Calculated properties

PBE run on full-Heusler Pd2HfGa finished: total magnetic moment per atom = 0.0 μ_B/atom
r2SCAN+rVV10 run on trigonal CaMg2Br6 (P-31m) finished: total magnetic moment per atom = 0.0 μ_B/atom
r²SCAN run on tetragonal KCuCdS2 (I-4m2) finished: total magnetic moment per atom = 0.0 μ_B/atom
PBEsol run on hexagonal Y2ReTc3 (P63/mmc) finished: total magnetic moment per atom = 0.0 μ_B/atom
r2SCAN+rVV10 run on orthorhombic CdSb (Pbca) finished: total magnetic moment per atom = 0.0 μ_B/atom
r²SCAN run on orthorhombic UCoC2 (Amm2) finished: total magnetic moment per atom = 0.0 μ_B/atom
rev-vdW-DF2 run on LiBBr4 (Cmcm) finished: total magnetic moment per atom = 0.0 μ_B/atom
r²SCAN run on monoclinic Ca2Rh2PdSi (C2/m) finished: total magnetic moment per atom = 0.0 μ_B/atom